| Formula | Symmetry | Case | Theory | Remark | Result |
|---|---|---|---|---|---|
| BiCdS<sub>2</sub>Br | No. 12 | vacancy on the bismuth sublattice (V<sub>Bi</sub>) | r2SCAN with HSE06 band edges | - | (3+/+) charge transition level above the VBM 0.57 eV; (3+/+) charge transition level below the CBM 2.01 eV; (+/3-) charge transition level above the VBM 1.33 eV; (+/3-) charge transition level below the CBM 1.25 eV |
| Y<sub>3</sub>Pt<sub>2</sub>Zn<sub>4</sub> | No. 12 | - | DFT (r2SCAN) | - | Fermi-level DOS projected onto Y 4d orbitals (per eV per Y atom) 0.92; Fermi-level DOS projected onto Pt 5d orbitals (per eV per Pt atom) 0.17; Fermi-level DOS projected onto Zn 3d orbitals (per eV per Zn atom) 0.008 |
| amorphous Te<sub>52</sub>Se<sub>30</sub>Sb<sub>18</sub> | - | - | r2SCAN+rVV10 | a learned potential made the glass | harmonic specific heat at 100 K 0.183 J/(g K); harmonic specific heat at 150 K 0.203 J/(g K); harmonic specific heat at 200 K 0.211 J/(g K); harmonic specific heat at 250 K 0.215 J/(g K); harmonic specific heat at room temperature 0.217 J/(g K); harmonic specific heat at 400 K 0.219 J/(g K) |
| K<sub>2</sub>VMnF<sub>6</sub> | No. 225 | - | PBEsol+U | - | magnetic moment 0.2 μB per atom |